First-principles data

US2O9 [P-1, #2] by Boltzmann equation in r²SCAN+rVV10 -> relative coherence contribution to the lattice thermal conductivity at 300 K (BTE, r2SCAN) 20.90 %, max-to-min anisotropy ratio of the phonon thermal conductivity at 300 K from r²SCAN BTE calculations 1.65, smallest principal value of the lattice thermal conductivity tensor at 300 K from the Boltzmann transport equation with r²SCAN 1.03 W/m·K, mean relative spectral width of the phonon modes at 300 K from Boltzmann transport theory at the r²SCAN level 4.75 %, average lattice thermal conductivity at 300 K (r2SCAN+rVV10) 1.33 W/m·K
GaTaO4 [C2/m, #12] by Boltzmann equation in r²SCAN -> relative coherence contribution to the lattice thermal conductivity at 300 K (BTE, r2SCAN) 4.70 %, max-to-min anisotropy ratio of the phonon thermal conductivity at 300 K from r²SCAN BTE calculations 1.63, smallest principal value of the lattice thermal conductivity tensor at 300 K from the Boltzmann transport equation with r²SCAN 7.09 W/m·K, mean relative spectral width of the phonon modes at 300 K from Boltzmann transport theory at the r²SCAN level 2.32 %, orientationally averaged κ_lat at 300 K from r2SCAN 9.02 W/m·K